{"compound": "ThCeSr2P4", "space_group": "P2/m, monoclinic", "method": "r²SCAN+rVV10 shifted to the HSE06 gap", "computed E_onset − Eg [eV]": 0.12, "photon energy at which the direct absorption coefficient reaches 10 μm⁻¹ [eV]": 1.31, "optical absorption coefficient for vertical transitions at a wavelength of 589 nm [per μm]": 30, "ideal PCE at 0.5 μm absorber thickness (direct transitions only) [%]": 28.9}